{"compound": "beta1-Cu3Al", "system": "isolated Ag impurity", "method": "DFT-r2SCAN", "remark": "it replaces Cu", "dissolution enthalpy under solute-saturated conditions [eV]": 0.56, "solute-induced volume change [Å³ per solute atom]": 6.5}
{"compound": "rock-salt VN", "space_group": "Fm-3m", "system": "isolated Ga impurity", "method": "DFT-r2SCAN", "remark": "it replaces V", "dissolution enthalpy under solute-saturated conditions [eV]": 1.54, "solute-induced volume change [Å³ per solute atom]": 1.7}
{"compound": "ordered TiGe1.5Si0.5", "space_group": "C222_1", "system": "isolated Ta impurity", "method": "DFT-r2SCAN", "remark": "it replaces Ti", "dissolution enthalpy under solute-saturated conditions [eV]": 0.00, "solute-induced volume change [Å³ per solute atom]": 0.5}
{"compound": "4H-BaRuO3", "space_group": "P63/mmc", "system": "dilute Al solute", "method": "DFT-r2SCAN", "remark": "it replaces Ru", "dissolution enthalpy under solute-saturated conditions [eV]": 0.04, "solute-induced volume change [Å³ per solute atom]": -3.8}
{"compound": "Ti3B4", "space_group": "Immm", "system": "dilute Rh solute", "method": "DFT-r2SCAN", "remark": "it replaces Ti", "dissolution enthalpy under solute-saturated conditions [eV]": 1.74, "solute-induced volume change [Å³ per solute atom]": -3.3}